Calculated properties

SrNi<sub>2</sub>B<sub>2</sub>C in No. 139 was studied in GGA-PBE, where its D<sub>calc</sub> equals 5.63 g/cc, its formation energy with respect to competing phases equals 64 meV per atom, its E<sub>coh</sub> equals 5.49 eV per atom and its density of states at the Fermi level equals 0.34 per eV per atom.
Within r2SCAN+rVV10, AuGeP in No. 160 is found to have a D<sub>calc</sub> of 7.76 g/cc and an E<sub>coh</sub> of 3.90 eV per atom.
CsAl<sub>2</sub>F<sub>7</sub> in No. 63 was studied in r2SCAN+rVV10, where its D<sub>calc</sub> equals 3.89 g/cc, its formation energy with respect to competing phases equals 15 meV per atom and its E<sub>coh</sub> equals 5.22 eV per atom.
Ba<sub>2</sub>InSbSe<sub>5</sub> in No. 36 was studied in GGA-PBE, where its D<sub>calc</sub> equals 5.39 g/cc, its formation energy with respect to competing phases equals -8 meV per atom and its E<sub>coh</sub> equals 3.63 eV per atom. When Ba2InSbSe5 (orthorhombic) is measured, the density is 5.65 g/cm³ (153 K, calculated from X-ray cell).